According to r2SCAN+rVV10, C₃₂H₃₀N₄O₄ (space group No. 2) has an average electron effective mass of 15.00 m_0.

At the r²SCAN level, YCuZn (space group P-62m) shows an ε_2^inter(3 eV) of 8.9 and an ε_2^inter(5 eV) of 5.9.

At the r²SCAN level, La₃CuGa₃ (space group No. 12) shows a volume per atom of 25 Å³ per atom.

According to r²SCAN, CaAu7Zn5 (space group Imm2) has a volume per atom of 17 Å³ per atom.